According to DFT-r2SCAN, ThRuGaH2 (No. 194) has a cell volume V (Z = 2) of 135.9 Å³.

At the DFT-PBEsol level, Hf2WSiO8 (No. 6) shows a cell volume V of 131.2 Å³, a number of formula units Z of 1 and a volume per atom of 10.94 Å³.

At the DFT-r2SCAN level, Ca5Ge2As6 (No. 55) shows a cell volume V of 632.8 Å³, a number of atoms in the cell of 26 and a volume per atom of 24.34 Å³.

According to PBE+D3(BJ), Ga4TeSe3 (P2/m) has a cell volume V of 414.7 Å³ and a number of formula units Z of 2.

According to DFT-HSE06, LiLuO2 (No. 156) has a cell volume V (Z = 1) of 50.00 Å³.

According to DFT-r2SCAN, Ti (No. 63) has a cell volume V of 138.0 Å³ and a number of atoms in the cell of 8.

According to CHGNet 0.3.0 (machine-learned potential), Np (P4/nmm) has a cell volume V of 74.00 Å³ and a number of atoms in the cell of 4.

At the MACE-MPA-0 (machine-learned potential) level, CeScSb (No. 139) shows a cell volume V of 330.5 Å³ and a number of atoms in the cell of 12.